We ran HSE06 on orthorhombic ZnGa2ON2 (space group Cmc21) and found that its unit cell volume is 278.4 Å³, its number of formula units Z is 4 and its volume per atom is 11.60 Å³.
We ran PBEsol on tetragonal Hg8SeTe7 (space group P-4m2) and found that its unit cell volume is 540.1 Å³ and its number of atoms in the cell is 16.
We ran r2SCAN+rVV10 on montroydite (HgO) and found that its unit cell volume (8 atoms) is 128.8 Å³.
When trigonal Hf5S2Se8 (space group P3m1) is calculated with PBE+D3(BJ), the unit cell volume (15 atoms) is 355.3 Å³.